Within DFT-r2SCAN, BaCrCoP₂ (No. 119) is found to have a hull distance of 0.0 meV/atom, a cohesion energy of 4.26 eV/atom, a total density of states (TDOS) at EF of 0.40 per eV per atom, a Sommerfeld parameter γ from the bare DOS at EF of 4.75 mJ/(mol K²) and a mass per unit volume of 5.34 g/cm3.

Within DFT-r2SCAN, Au₃In₂Sb (No. 71) is found to have a hull distance of 54 meV/atom, a cohesion energy of 3.09 eV/atom, a total density of states (TDOS) at EF of 0.38 per eV per atom, a Sommerfeld parameter γ from the bare DOS at EF of 5.34 mJ/(mol K²), a mass per unit volume of 11.34 g/cm3 and a formation energy per atom including spin-orbit coupling of -0.146 eV/atom.

BaLaAg₂Sb₂ (No. 164) was studied in r²SCAN+rVV10, where its hull distance equals 85 meV/atom, its cohesion energy equals 3.95 eV/atom, its total density of states (TDOS) at EF equals 0.49 per eV per atom, its Sommerfeld parameter γ from the bare DOS at EF equals 6.90 mJ/(mol K²), its mass per unit volume equals 7.04 g/cm3 and its formation energy per atom including spin-orbit coupling equals -0.885 eV/atom.

CaAu₄Al₃ (No. 123) was studied in DFT-r2SCAN, where its hull distance equals 111 meV/atom, its cohesion energy equals 3.82 eV/atom, its total density of states (TDOS) at EF equals 0.34 per eV per atom, its Sommerfeld parameter γ from the bare DOS at EF equals 6.48 mJ/(mol K²), its mass per unit volume equals 9.61 g/cm3 and its formation energy per atom including spin-orbit coupling equals -0.521 eV/atom.

CuGeAsS (No. 160) was studied in r²SCAN, harmonic, at constant volume, where its harmonic heat capacity at 298 K by r2SCAN equals 91.6 J/(mol K).

Within DFT-r2SCAN, NaPr(SeO4)2 (P-1) is found to have a phonon entropy Sph(50 K) of 26 J/(mol K), a phonon entropy Sph(100 K) of 85 J/(mol K), a phonon entropy Sph(200 K) of 190 J/(mol K), a phonon entropy Sph(298 K) of 271 J/(mol K), a phonon entropy Sph(600 K) of 446 J/(mol K) and a phonon entropy Sph(1000 K) of 590 J/(mol K).

Within DFT-r2SCAN, Sn₃O₄ (No. 135) is found to have a Cv(50 K) of 33.6 J/(mol K), a Cv(100 K) of 70.7 J/(mol K), a Cv(200 K) of 118.3 J/(mol K), a Cv(298 K) of 142.1 J/(mol K), a Cv(600 K) of 165.2 J/(mol K) and a Cv(1000 K) of 170.8 J/(mol K).

CoIrAsO₆ (No. 163) was studied in r²SCAN+U, where its Cv(50 K) equals 19.8 J/(mol K), its Cv(100 K) equals 58.5 J/(mol K), its Cv(200 K) equals 124.2 J/(mol K), its Cv(298 K) equals 163.8 J/(mol K), its Cv(600 K) equals 205.2 J/(mol K) and its Cv(1000 K) equals 216.9 J/(mol K).